Formula & Symmetry & Theory & Remark & Total moment μ_tot [μB per formula unit] \\
\hline
Ba2CrNbS4O2 & #139 & LAK & not the ground state & 3.00 \\